Calculations on Sr(BH4)2 in Pbcn with r²SCAN yield a V_zz(Sr) of 2.08 ×10²¹ V/m², a quadrupole asymmetry parameter for strontium of 0.54, a Sr NQCC (absolute value) of 15.4 MHz, a frequency of the uppermost Sr NQR line of 2.50 MHz, a V_zz(B) of 0.21 ×10²¹ V/m² and a quadrupole asymmetry parameter for boron of 0.75.

Calculations on lanthanum titanium trioxide in #167 with r2SCAN+U yield a V_zz(La) of 9.80 ×10²¹ V/m², a quadrupole asymmetry parameter for lanthanum of 0.00, a La NQCC (absolute value) of 48.8 MHz, a frequency of the uppermost La NQR line of 10.5 MHz, a V_zz(Ti) of -6.02 ×10²¹ V/m² and a quadrupole asymmetry parameter for titanium of 0.00.

With r²SCAN, we obtain for the Mg-Ni-Ga compound Mg3Ni2Ga in #227 a V_zz(Mg) of -1.36 ×10²¹ V/m², a quadrupole asymmetry parameter for magnesium of 0.42, a Mg NQCC (absolute value) of 6.54 MHz, a frequency of the uppermost Mg NQR line of 1.90 MHz, a V_zz(Ni) of -2.40 ×10²¹ V/m² and a quadrupole asymmetry parameter for nickel of 0.00.

With r2SCAN+rVV10, we obtain for the Cs-Li-In-Bi compound Cs2LiInBi2 in #72 a V_zz(Bi) of -50.3 ×10²¹ V/m², a quadrupole asymmetry parameter for bismuth of 0.17, a Bi NQCC (absolute value) of 513 MHz and a frequency of the uppermost Bi NQR line of 85.4 MHz.

With r²SCAN, we obtain for Sr2InGe2 in P4/mbm a V_zz(Sr) of 3.02 ×10²¹ V/m², a quadrupole asymmetry parameter for strontium of 0.10, a Sr NQCC (absolute value) of 22.3 MHz, a frequency of the uppermost Sr NQR line of 3.71 MHz, a V_zz(In) of -7.71 ×10²¹ V/m² and a quadrupole asymmetry parameter for indium of 0.00.

Calculations on the Zn-Ga-Al compound Zn6GaAl5 in #65 with r²SCAN yield a V_zz(Ga) of 2.24 ×10²¹ V/m², a quadrupole asymmetry parameter for gallium of 0.26, a Ga NQCC (absolute value) of 9.25 MHz and a frequency of the uppermost Ga NQR line of 4.67 MHz.

With r2SCAN+rVV10, we obtain for barium plutonium sulfide (Ba2PuS6) in #137 a V_zz(Ba) of 6.43 ×10²¹ V/m², a quadrupole asymmetry parameter for barium of 0.41, a Ba NQCC (absolute value) of 36.7 MHz and a frequency of the uppermost Ba NQR line of 18.8 MHz.

Calculations on BaLaCuTe2S in #63 with r2SCAN+rVV10 yield a V_zz(Te) of 15.7 ×10²¹ V/m², a quadrupole asymmetry parameter for tellurium of 0.45, a V_zz(S) of 6.85 ×10²¹ V/m², a quadrupole asymmetry parameter for sulfur of 0.64, a S NQCC (absolute value) of 11.5 MHz and a frequency of the uppermost S NQR line of 6.12 MHz.

Calculations on the Sc-Zn-Ga compound Sc6ZnGa5 in #65 with r²SCAN yield a V_zz(Zn) of -0.08 ×10²¹ V/m², a quadrupole asymmetry parameter for zinc of 0.74, a Zn NQCC (absolute value) of 0.246 MHz and a frequency of the uppermost Zn NQR line of 0.068 MHz.

Calculations on gold indium selenide (AuInSe2) in #121 with r2SCAN+rVV10 yield a V_zz(In) of -0.90 ×10²¹ V/m², a quadrupole asymmetry parameter for indium of 0.00, an In NQCC (absolute value) of 16.9 MHz, a frequency of the uppermost In NQR line of 2.81 MHz, a V_zz(Se) of 6.81 ×10²¹ V/m² and a quadrupole asymmetry parameter for selenium of 0.67.

With r²SCAN, we obtain for Cs2Na(CO3)2 in #166 a V_zz(Cs) of 8.64 ×10²¹ V/m², a quadrupole asymmetry parameter for cesium of 0.00, a Cs NQCC (absolute value) of 0.716 MHz, a frequency of the uppermost Cs NQR line of 0.153 MHz, a V_zz(Na) of 0.89 ×10²¹ V/m² and a quadrupole asymmetry parameter for sodium of 0.00.

With r2SCAN+rVV10, we obtain for the Ca-Rh-Bi compound Ca3RhBi3 in #12 a V_zz(Rh) of 4.42 ×10²¹ V/m² and a quadrupole asymmetry parameter for rhodium of 0.11.

With r²SCAN, we obtain for Y2MnNi3Ga4 in P-4m2 a V_zz(Y) of 4.22 ×10²¹ V/m², a quadrupole asymmetry parameter for yttrium of 0.44, a V_zz(Mn) of 0.35 ×10²¹ V/m², a quadrupole asymmetry parameter for manganese of 0.78, a Mn NQCC (absolute value) of 2.76 MHz and a frequency of the uppermost Mn NQR line of 0.758 MHz.

With r²SCAN, we obtain for barium zinc fluoride (Ba2ZnF6) in #64 a V_zz(Ba) of 3.43 ×10²¹ V/m², a quadrupole asymmetry parameter for barium of 0.57, a Ba NQCC (absolute value) of 19.6 MHz, a frequency of the uppermost Ba NQR line of 10.3 MHz, a V_zz(Zn) of -6.30 ×10²¹ V/m² and a quadrupole asymmetry parameter for zinc of 0.00.

With r2SCAN+rVV10, we obtain for cesium thulium manganese telluride (CsTmMnTe3) in #63 a V_zz(Cs) of 4.18 ×10²¹ V/m², a quadrupole asymmetry parameter for cesium of 0.30, a Cs NQCC (absolute value) of 0.347 MHz, a frequency of the uppermost Cs NQR line of 0.074 MHz, a V_zz(Mn) of -2.34 ×10²¹ V/m² and a quadrupole asymmetry parameter for manganese of 0.21.

With r²SCAN, we obtain for PdTiTeO6 in #163 a V_zz(O) of 9.67 ×10²¹ V/m², a quadrupole asymmetry parameter for oxygen of 0.74, an O NQCC (absolute value) of 5.99 MHz and a frequency of the uppermost O NQR line of 1.65 MHz.

Calculations on the Mo-Ru-Ga compound MoRu5Ga4 in #123 with r²SCAN yield a V_zz(Mo) of 6.07 ×10²¹ V/m², a quadrupole asymmetry parameter for molybdenum of 0.00, a Mo NQCC (absolute value) of 3.23 MHz and a frequency of the uppermost Mo NQR line of 0.968 MHz.

Calculations on Ce2Sc2Si2O in I4/mmm with r²SCAN yield a V_zz(Sc) of -2.67 ×10²¹ V/m², a quadrupole asymmetry parameter for scandium of 0.15, a Sc NQCC (absolute value) of 14.2 MHz, a frequency of the uppermost Sc NQR line of 3.04 MHz, a V_zz(Si) of -0.21 ×10²¹ V/m² and a quadrupole asymmetry parameter for silicon of 0.00.

Calculations on Y8SbAs3Te4 in #166 with r2SCAN+rVV10 yield a V_zz(Sb) of 1.11 ×10²¹ V/m², a quadrupole asymmetry parameter for antimony of 0.00, a Sb NQCC (absolute value) of 14.6 MHz, a frequency of the uppermost Sb NQR line of 4.38 MHz, a V_zz(As) of 0.82 ×10²¹ V/m² and a quadrupole asymmetry parameter for arsenic of 0.92.

Calculations on strontium copper zirconium oxide (SrCu3Zr4O12) in #204 with r2SCAN+U yield a V_zz(Sr) of 0.00 ×10²¹ V/m², a V_zz(Cu) of -11.1 ×10²¹ V/m², a quadrupole asymmetry parameter for copper of 0.19, a Cu NQCC (absolute value) of 58.9 MHz, a frequency of the uppermost Cu NQR line of 29.6 MHz and a V_zz(Zr) of -0.27 ×10²¹ V/m².

With r²SCAN, we obtain for Sc6AuP2Se3 in #12 a V_zz(P) of 0.29 ×10²¹ V/m² and a quadrupole asymmetry parameter for phosphorus of 0.67.

Calculations on LiPN2 in I-42d with r²SCAN yield a V_zz(Li) of 0.199 ×10²¹ V/m², a quadrupole asymmetry parameter for lithium of 0.00, a Li NQCC (absolute value) of 0.193 MHz, a frequency of the uppermost Li NQR line of 0.096 MHz, a V_zz(P) of -0.33 ×10²¹ V/m² and a quadrupole asymmetry parameter for phosphorus of 0.00.

Calculations on silver vanadium sulfide (AgVS2) in #194 with r²SCAN yield a V_zz(Ag) of -18.4 ×10²¹ V/m², a quadrupole asymmetry parameter for silver of 0.00, a V_zz(V) of -3.77 ×10²¹ V/m², a quadrupole asymmetry parameter for vanadium of 0.58, a V NQCC (absolute value) of 4.74 MHz and a frequency of the uppermost V NQR line of 0.979 MHz.

With r2SCAN+rVV10, we obtain for ScSbTe3 in #62 a V_zz(Sc) of -1.05 ×10²¹ V/m², a quadrupole asymmetry parameter for scandium of 0.09, a Sc NQCC (absolute value) of 5.61 MHz, a frequency of the uppermost Sc NQR line of 1.20 MHz, a V_zz(Sb) of -11.3 ×10²¹ V/m² and a quadrupole asymmetry parameter for antimony of 0.25.